- C3H3Cu3I3N3 (Pnma): HSE06 theoretical Eg^dir 2.03 eV, theoretical fundamental gap including spin–orbit effects 1.82 eV, theoretical direct gap Eg,dir with spin-orbit coupling included 1.87 eV